First-principles data

* InGaZnO4 (IGZO) (P2/m), F_O-F_O associate, chemically ordered alloy: PBE0 complex binding energy (F_O^{1+} + F_O^{1+} -> (F_O–F_O)^{2+}, positive = bound) -0.25 eV
* cubic cerium dioxide, Sc_Ce-v_O associate: HSE06 (remark: the host may rearrange around Sc_Ce(+2)) complex binding energy (Fermi level at the host's own trapped hole's level, positive = bound) -0.10 eV
* InP (indium(III) phosphide), C_P-Zn_In associate: HSE06 (remark: C_P–Zn_In(+2) can rearrange into a lower defect; the host may rearrange around C_P–Zn_In(+2)) complex binding energy (C_P^{1-} + Zn_In^{1-} + 4 h⁺ -> (C_P–Zn_In)^{2+}, positive = bound) 0.28 eV
* β-Ga2O3 (C2/m), Al on Ga's site next to a vacancy of Ga: HSE06 (remark: Al_Ga–v_Ga(+1) can rearrange into a lower defect; Al_Ga–v_Ga can rearrange into a lower defect; v_Ga(+1) can rearrange into a lower defect; the host may rearrange around v_Ga(+1); v_Ga can rearrange into a lower defect) complex binding energy (Al_Ga^{0} + v_Ga^{1+} -> (Al_Ga–v_Ga)^{1+}, positive = bound) -0.88 eV
* 4H-silicon carbide (P63mc), O_C-N_i associate: HSE06 (remark: O_C–N_i(0) can rearrange into a lower defect; O_C–N_i can rearrange into a lower defect; N_i can rearrange into a lower defect) complex binding energy (O_C^{1+} + N_i^{1-} -> (O_C–N_i)^{0}, positive = bound) 2.91 eV
* HfZrO4 (HZO) (Pc), v_Hf-H_i associate, chemically ordered alloy: HSE06 (remark: v_Hf can rearrange into a lower defect) complex binding energy (v_Hf^{2-} + H_i^{1+} -> (v_Hf–H_i)^{1-}, positive = bound) 1.73 eV, complex binding energy (v_Hf^{4-} + H_i^{1+} -> (v_Hf–H_i)^{3-}, positive = bound) 2.26 eV
* C (Fd-3m), Ge on C's site next to Sn on C's site: HSE06 (remark: Ge_C–Sn_C(+1) may not be converged) complex binding energy (Ge_C^{0} + Sn_C^{0} + h⁺ -> (Ge_C–Sn_C)^{1+}, positive = bound) -2.17 eV
* tetragonal germania, Sb_Ge-Si_Ge associate: HSE06 complex binding energy (Sb_Ge^{1+} + Si_Ge^{0} -> (Sb_Ge–Si_Ge)^{1+}, positive = bound) 0.08 eV
* beta-Si3N4 (P63/m), P on Si's site next to a vacancy of N: HSE06 (remark: P_Si–v_N can rearrange into a lower defect) complex binding energy (P_Si^{1+} + v_N^{1+} -> (P_Si–v_N)^{2+}, positive = bound) 0.00 eV, complex binding energy (P_Si^{1+} + v_N^{1-} -> (P_Si–v_N)^{0}, positive = bound) 2.37 eV, complex binding energy (P_Si^{1-} + v_N^{2-} -> (P_Si–v_N)^{3-}, positive = bound) 2.78 eV
* GaN (gallium(III) nitride), Si_Ga-N_i associate: HSE06 complex binding energy (Si_Ga^{1+} + N_i^{1+} -> (Si_Ga–N_i)^{2+}, positive = bound) -0.47 eV, complex binding energy (Si_Ga^{1+} + N_i^{0} -> (Si_Ga–N_i)^{1+}, positive = bound) 0.49 eV, complex binding energy (Si_Ga^{1+} + N_i^{1-} -> (Si_Ga–N_i)^{0}, positive = bound) 1.29 eV
* Si (silicon), C_Si-Na_i associate: HSE06 (remark: the host may rearrange around C_Si–Na_i(-1)) complex binding energy (EF at the CBM, positive = bound) 0.11 eV
* tungstenite (tungsten disulphide) (P63/mmc), Cl_S-v_W associate: r²SCAN complex binding energy (Cl_S^{1+} + v_W^{1-} -> (Cl_S–v_W)^{0}, positive = bound) 1.77 eV, complex binding energy (Cl_S^{1+} + v_W^{2-} -> (Cl_S–v_W)^{1-}, positive = bound) 2.25 eV, complex binding energy (Cl_S^{0} + v_W^{2-} -> (Cl_S–v_W)^{2-}, positive = bound) 2.44 eV